First-principles data

compound  space group  theory  result
Ta2Mo4C5  P1  DFT (PBEsol)  unit-cell volume (11 atoms) 124.7 Å³
Sn4BN3  Pm-3m  AM05  unit-cell volume 109.7 Å³; number of formula units Z 1